crystal	symmetry	case	theory	result
zinc titanium nitride(10-2) surface	P21	-	r2SCAN+rVV10	surface ionization energy 4.65 eV
N2SeS2O2	C2/c	at 2 GPa	DD-RSH-CAM	calculated smallest direct gap 2.906 eV